LC-ωPBE gives HoCoO3 (Pnma) (on the r2SCAN+U structure) (remark: 4f levels left out) a computed band gap of 8.38 eV.
HSE06 gives UHg2PbO6 (R-3) a computed band gap of 2.64 eV.
DD-RSH-CAM with spin-orbit coupling predicts that Ta3InCdHgTl2O14 (C2/c) has a computed band gap of 2.89 eV.
HSE06 predicts that C7H8CuIN2O (P-1) has a computed band gap of 2.80 eV.
GW (G0W0 from HSE06) predicts that Ge4SeTe3 (Pm) (-0.8% uniaxial strain along [100]) has a computed band gap of 0.33 eV.
TASK gives In2RbCsBr6 (Cm) a computed band gap of 3.81 eV.
HSE06 predicts that C12H8Cl6O2 (P-1) has a computed band gap of 4.44 eV.
HSE06 predicts that SrCl2F8 (I422) has a computed band gap of 5.40 eV.
r²SCAN predicts that Rh4Co4W (Cm) has a computed band gap of 0.00 eV.
HSE12s gives AlNiAgTi (F-43m) (on the lattice of TiRhNiAl) a computed band gap of 0.00 eV.
HSE06 gives a random solid solution of La0.75Y0.25ScO3 (Pnma) a computed band gap of 5.92 eV.
HSE06 predicts that Cu2BaO3 (I41/amd) has a computed band gap of 2.76 eV.
r²SCAN predicts that AlPt2La (P63/mmc) has a computed band gap of 0.00 eV.
M06 gives Ba2ZnHgO4 (P2/m) a computed band gap of 4.49 eV.
HSE06 predicts that BaPrCuTe3 (Cmcm) (remark: 4f levels left out) has a computed band gap of 1.13 eV.
HSE06 predicts that Al3MoTi2Sc2 (I-4m2) has a computed band gap of 0.00 eV.
r²SCAN predicts that VAlAsO (P4/nmm) has a computed band gap of 0.00 eV.
mTASK gives Zn3CdS3Te (Cm) (+1.5% uniaxial strain along [100]) a computed band gap of 1.74 eV.
r2SCAN+rVV10 gives Pd2O5S (C2/m) a computed band gap of 0.00 eV.
HSE06 gives Sc4AuCu2Cd (R-3m) a computed band gap of 0.00 eV.
HSE06 gives NbTlNa2Se4 (Fmm2) a computed band gap of 2.17 eV.
HSE06 gives TiO2 (P321) a computed band gap of 4.01 eV. Experimentally, TiO2 (phase not stated) has a band gap of 3.2 eV.
HSE12s gives CuCsAs (C2/m) a computed band gap of 0.00 eV.
WC predicts that W5Mo2 (R-3m) (on the lattice of Ta2W5) has a computed band gap of 0.00 eV.